DFT results

| crystal | space group | functional | result |
|---|---|---|---|
| WAlB | Cmcm | GGA-PBEsol | energy of formation -0.3 eV/atom |
| Na<sub>3</sub>NbS<sub>4</sub> | I-43m, no. 217 | r²SCAN | density 2.64 g/cm³; energy above competing phases 35 meV/atom; cohesive energy 3.97 eV/atom |